Computed values

At the r2SCAN level, Sr2NH2(NH2) (Imm2, no. 44) shows a magnetization M of 0.00 μ_B/atom.
According to r2SCAN+rVV10, Li4MgTe3 (P-43m, no. 215) has a magnetization M of 0.00 μ_B/atom.
According to r2SCAN+rVV10, BaIn2Br4 (P21/m, no. 11) has a magnetization M of 0.00 μ_B/atom.
At the PBE level, Li3Sn (P63/mmc) shows a magnetization M of 0.00 μ_B/atom.
At the r2SCAN+rVV10 level, Ca11Sb10 (I4/mmm, no. 139) shows a magnetization M of 0.00 μ_B/atom.
According to r2SCAN+rVV10, Ba3SrTa2O9 (P63/m, no. 176) has a magnetization M of 0.00 μ_B/atom.
At the r2SCAN+rVV10 level, BiTe2Br4 (P-1, no. 2) shows a magnetization M of 0.00 μ_B/atom.
According to r2SCAN+rVV10, Nd2CBr2 (P-3m1) (remark: 4f moments left out) has a magnetization M of 0.00 μ_B/atom.
According to rev-vdW-DF2, ScAlSe3 (Pm, no. 6) has a magnetization M of 0.00 μ_B/atom.
At the LDA level, TiS2 (P-3m1) shows a magnetization M of 0.00 μ_B/atom.
At the r2SCAN+rVV10 level, scheelite-type silver metaperiodate shows a magnetization M of 0.00 μ_B/atom.
According to r2SCAN, orthorhombic copper germanium selenide has a magnetization M of 0.00 μ_B/atom.
At the r2SCAN+rVV10 level, tetragonal lead titanium oxide (P4mm, no. 99) shows a magnetization M of 0.00 μ_B/atom.
According to r2SCAN, Yb2GaSi2 (P4/mbm) has a magnetization M of 0.00 μ_B/atom.
According to r2SCAN+rVV10, La2Os2Be2I (I4/mmm, no. 139) has a magnetization M of 0.00 μ_B/atom.
At the r2SCAN+rVV10 level, β-silver sulfide bromide shows a magnetization M of 0.00 μ_B/atom.
According to r2SCAN, La4BC5 (P2/m, no. 10) has a magnetization M of 0.00 μ_B/atom.
According to r2SCAN, TlBiCl2F2 (R-3m, no. 166) has a magnetization M of 0.00 μ_B/atom.
At the r2SCAN level, Na2FeTiO4 (P2/m) (remark: the magnetic order is undecided) shows a magnetization M of 0.00 μ_B/atom.
At the optB86b-vdW level, Sn2NBr (C2/c, no. 15) shows a magnetization M of 0.00 μ_B/atom.
According to r2SCAN+U+rVV10, VMoCl6 (P-62m) has a magnetization M of 0.00 μ_B/atom.
At the r2SCAN level, LaPtAs2 (Pnma) shows a magnetization M of 0.00 μ_B/atom.
At the r2SCAN level, K2Li4Cu9Si5 (P4/nmm) shows a magnetization M of 0.00 μ_B/atom.
At the r2SCAN+rVV10 level, TlNbCl6 (R-3, no. 148) shows a magnetization M of 0.00 μ_B/atom.
At the HSE06 level, KYO2 (P63/mmc, no. 194) shows a magnetization M of 0.00 μ_B/atom.
According to r2SCAN+rVV10, barium iodide (BaI2) (Fm-3m, no. 225) has a magnetization M of 0.00 μ_B/atom.
At the r2SCAN level, langasite-type Ba3Ga2Ge4O14 shows a magnetization M of 0.00 μ_B/atom.
According to r2SCAN+rVV10, Na2MnN2 (P-3m1, no. 164) has a magnetization M of 0.48 μ_B/atom.
According to PBEsol, LiSc2TcAg2 (P4/mmm, no. 123) has a magnetization M of 0.00 μ_B/atom.
According to PBE, BaPd5 (P6/mmm, no. 191) has a magnetization M of 0.00 μ_B/atom.
According to r2SCAN, MgCoN (P-6m2, no. 187) has a magnetization M of 0.00 μ_B/atom.
At the r2SCAN+rVV10 level, Ag2LuBiS4 (R-3m, no. 166) shows a magnetization M of 0.00 μ_B/atom.